- wolframite-type WMgO4 (P2/c, #13), (001) in-plane biaxial strain of -2%: HSE06 hybrid DFT (remark: without LO-TO splitting) maximum zone-center phonon frequency (no LO-TO splitting) 960 cm-1 [experiment: unstrained WMgO4 (wolframite, P2/c): highest zone-centre phonon 916.8 cm⁻¹ (highest Raman-active mode (Ag); infrared modes not listed, Raman spectroscopy)]
- BeHg3S2Se2 (Fmm2), -1% biaxial strain in the (001) plane: HSE06 hybrid DFT (remark: without LO-TO splitting) maximum zone-center phonon frequency (no LO-TO splitting) 517 cm-1
- LaH2Br (R-3m, #166), pressure: 3 GPa: DFT-LDA (remark: without LO-TO splitting) maximum zone-center phonon frequency (no LO-TO splitting) 1178 cm-1
- PtRuO4 (Cmmm, #65): HSE12s+SOC (remark: without LO-TO splitting) maximum zone-center phonon frequency (no LO-TO splitting) 816 cm-1
- Ba5OS4 (I4, #79): r2SCAN+rVV10 (remark: without LO-TO splitting) maximum zone-center phonon frequency (no LO-TO splitting) 253 cm-1
- AgPdBF6 (P1, #1): r2SCAN meta-GGA (remark: without LO-TO splitting) maximum zone-center phonon frequency (no LO-TO splitting) 1131 cm-1
- GaZrSc2 (P4/mmm, #123): HSEsol (remark: without LO-TO splitting) maximum zone-center phonon frequency (no LO-TO splitting) 212 cm-1
- Sn2PtLaSi (I4mm, #107): PET-OMat-S (machine-learned potential) (remark: without LO-TO splitting) maximum zone-center phonon frequency (no LO-TO splitting) 371 cm-1
- CrInF4 (C2/m, #12): r2SCAN+U+rVV10 (remark: without LO-TO splitting) maximum zone-center phonon frequency (no LO-TO splitting) 569 cm-1
- CrGaF5 (Immm, #71): r2SCAN+U (remark: has imaginary modes; without LO-TO splitting) maximum zone-center phonon frequency (no LO-TO splitting) 616 cm-1
- Pt2ZrS6 (C2/m, #12): r2SCAN+D3(BJ) (remark: without LO-TO splitting) maximum zone-center phonon frequency (no LO-TO splitting) 355 cm-1
- TiLaSbO6 (P-31c, #163): r2SCAN meta-GGA (remark: without LO-TO splitting) maximum zone-center phonon frequency (no LO-TO splitting) 710 cm-1
- IrCuF6 (P-1, #2): PBEsol+U (remark: without LO-TO splitting) maximum zone-center phonon frequency (no LO-TO splitting) 624 cm-1
- SiBr3 (R-3, #148): HSE06+D3 (remark: without LO-TO splitting) maximum zone-center phonon frequency (no LO-TO splitting) 554 cm-1
- Pb3ZnTe4 (R3m, #160): DFT (PBEsol) (remark: without LO-TO splitting) maximum zone-center phonon frequency (no LO-TO splitting) 179 cm-1
- Zn2Mg2STe3 (Pm, #6): PET-OMat-S (machine-learned potential) (remark: without LO-TO splitting) maximum zone-center phonon frequency (no LO-TO splitting) 301 cm-1